First-principles data

| formula | symmetry | functional | result |
|---|---|---|---|
| Ge2 Ni2 U1 | I4/mmm, tetragonal | r²SCAN | largest sphere-integrated spin magnetisation 2.36 μB |
| Ag3 Bi1 Cl7 | Cm, monoclinic | r2SCAN+rVV10 | largest sphere-integrated spin magnetisation 0.28 μB |
| Br2 Cs2 I4 Nb1 | I4/mmm, tetragonal | r2SCAN+rVV10 | largest sphere-integrated spin magnetisation 0.67 μB |
| Fe6 La2 Si6 Sr1 | I4/mmm, tetragonal | r²SCAN | largest sphere-integrated spin magnetisation 2.44 μB |
| Br4 Cl2 Tl2 V1 | C2/m, monoclinic | r2SCAN+U+rVV10 | largest sphere-integrated spin magnetisation 1.00 μB |
| WO2F | Pc | r2SCAN+U | largest sphere-integrated spin magnetisation 0.45 μB |
| TiV2Au | Ama2 | r²SCAN | largest sphere-integrated spin magnetisation 1.42 μB; average spin splitting in the highest 1 eV of occupied states 0.090 eV; avg. spin splitting (CBM to CBM + 1 eV) 0.13 eV; maximum current spin polarization 30 %; energy of the lowest competing magnetic order relative to the lowest altermagnetic order 3.3 meV per magnetic atom |
| Co1 Ti6 Zn1 | I4/mmm, tetragonal | r²SCAN | largest sphere-integrated spin magnetisation 1.55 μB |
| Al1 Am1 O4 Sr1 | I4mm, tetragonal | r²SCAN | largest sphere-integrated spin magnetisation 5.44 μB |
| Ni(IO3)2·2H2O | Pbca, orthorhombic | r2SCAN+rVV10 | largest sphere-integrated spin magnetisation 1.66 μB; average spin splitting in the highest 1 eV of occupied states 0.012 eV; avg. spin splitting (CBM to CBM + 1 eV) 0.022 eV; energy of the lowest competing magnetic order relative to the lowest altermagnetic order 0.0 meV per magnetic atom |
| Co1 La1 N1 | P4_2/mmc, tetragonal | r²SCAN | largest sphere-integrated spin magnetisation 1.41 μB; energy of the lowest competing magnetic order relative to the lowest altermagnetic order -30 meV per magnetic atom |
| Hf5Fe4Ru | P4/mmm | r²SCAN | largest sphere-integrated spin magnetisation 1.10 μB |
| Cu1 Sc2 Ti1 | P4/mmm, tetragonal | r²SCAN | largest sphere-integrated spin magnetisation 1.29 μB |
| Ce1 Ru4 Sn6 | I-42m, tetragonal | r²SCAN | largest sphere-integrated spin magnetisation 0.73 μB |
| Pt1 Sn2 Ti8 | C2/m, monoclinic | r²SCAN | largest sphere-integrated spin magnetisation 0.85 μB |
| Mn3 Sc2 W1 | C2/m, monoclinic | r²SCAN | largest sphere-integrated spin magnetisation 3.17 μB |
| Ca2TiTaO6 | C2/m | r2SCAN+U | largest sphere-integrated spin magnetisation 0.65 μB |
| C2H6NiO6 | P2_1/c, monoclinic | r2SCAN+U+rVV10 | largest sphere-integrated spin magnetisation 1.73 μB; average spin splitting in the highest 1 eV of occupied states 0.013 eV; avg. spin splitting (CBM to CBM + 1 eV) 0.012 eV; energy of the lowest competing magnetic order relative to the lowest altermagnetic order 0.2 meV per magnetic atom |
| Tl3Ni2CoF9 | P-3m1 | r2SCAN+U | largest sphere-integrated spin magnetisation 2.65 μB |
| Gd2TeSe2 | Immm | r2SCAN+rVV10 | largest sphere-integrated spin magnetisation 6.99 μB |
| Fe2 Ge1 I8 | C2/m, monoclinic | r2SCAN+U+rVV10 | largest sphere-integrated spin magnetisation 3.79 μB |
| Mg1 Np2 Rb2 S6 | C2/m, monoclinic | r2SCAN+rVV10 | largest sphere-integrated spin magnetisation 2.93 μB |
| La2 N3 Ru1 | Immm, orthorhombic | r²SCAN | largest sphere-integrated spin magnetisation 0.99 μB |
| Mn1 P1 Zr1 | P-62m, hexagonal | r²SCAN | largest sphere-integrated spin magnetisation 3.13 μB |
| Nb1 Si2 Ti1 Y2 | P-4m2, tetragonal | r²SCAN | largest sphere-integrated spin magnetisation 0.16 μB |
| O4 Pu1 Tl1 | P2_1/c, monoclinic | r2SCAN+U | largest sphere-integrated spin magnetisation 1.00 μB; average spin splitting in the highest 1 eV of occupied states 0.032 eV; avg. spin splitting (CBM to CBM + 1 eV) 0.024 eV; energy of the lowest competing magnetic order relative to the lowest altermagnetic order -0.2 meV per magnetic atom |
| O9 Ru2 Sr4 | P321, trigonal | r²SCAN | largest sphere-integrated spin magnetisation 1.42 μB; average spin splitting in the highest 1 eV of occupied states 0.004 eV; avg. spin splitting (CBM to CBM + 1 eV) 0.003 eV; energy of the lowest competing magnetic order relative to the lowest altermagnetic order 5.5 meV per magnetic atom |
| Hf3Zr3FeAl2 | P-62m | r²SCAN | largest sphere-integrated spin magnetisation 1.44 μB |
| Al9 Fe2 O24 Si4 | C2/m, monoclinic | r2SCAN+U | largest sphere-integrated spin magnetisation 3.54 μB |
| Sb1 Sc1 Ti2 | Cmcm, orthorhombic | r²SCAN | largest sphere-integrated spin magnetisation 0.62 μB |
| Po1 Rb2 Se2 V1 | C2/m, monoclinic | r2SCAN+rVV10 | largest sphere-integrated spin magnetisation 0.53 μB |
| Cu1 Li1 Pu1 Se3 | Cmcm, orthorhombic | r²SCAN | largest sphere-integrated spin magnetisation 4.33 μB; energy of the lowest competing magnetic order relative to the lowest altermagnetic order -30 meV per magnetic atom |